Simulation summary

GFN1-xTB (tight binding) gives Si2GeC (#115) a unit-cell volume of 65.22 Å³ and a number of atoms in the cell of 4. SevenNet-l3i5 (machine-learned potential) predicts that Rb2ZnCl2Br2 (#139) has a unit-cell volume (14 atoms) of 445.5 Å³. r²SCAN gives Co2In2Si3 (#143) a unit-cell volume (Z = 10) of 1146 Å³. r²SCAN gives Li2MgHfSe4 (#10) a unit-cell volume (Z = 1) of 164.2 Å³. r²SCAN gives Ca2Pd2Bi (Fdd2) a unit-cell volume (Z = 8) of 955.2 Å³. TPSS predicts that Ag3Ir (Pm-3m) has a unit-cell volume of 64.97 Å³, a number of formula units Z of 1 and a volume per atom of 16.24 Å³. LDA predicts that orthorhombic germanium(II) selenide has a unit-cell volume (8 atoms) of 170.0 Å³ and a volume per atom of 21.25 Å³. PBEsol predicts that Fe5Pt4Ni (#123) has a unit-cell volume (10 atoms) of 129.5 Å³.